Crystal & Space group & Theory & Result \\
\hline
Cs2Pb3HgBr8 & R3m & r2SCAN+rVV10 & ΔE_hull 131 meV/atom; E_coh 2.85 eV atom⁻¹; theoretical density 4.72 g/cm³; formation energy E_f calculated with spin–orbit coupling (SOC) -1.103 eV atom⁻¹ \\
ScHf2ZrAs4 & #10 & r²SCAN & stiffness matrix element C11 207 GPa; stiffness matrix element C12 62.9 GPa; stiffness matrix element C13 90.5 GPa; stiffness matrix element C22 207 GPa; stiffness matrix element C23 90.8 GPa; stiffness matrix element C33 180 GPa \\
TiP2Se6 & #146 & r2SCAN and r2SCAN+rVV10 & ε_∞ 8.97; lattice contribution to the permittivity ε_latt 3.48; refractive index n 2.99; birefringence Δn 0.730; normal-incidence reflectivity from ε_∞ 0.249; electronic polarizability 40.1 Å³ per formula unit \\
NaLiGaBr3 & P21/m & r2SCAN+rVV10 & ΔE_hull 107 meV/atom; E_coh 3.00 eV atom⁻¹; theoretical density 3.41 g/cm³ \\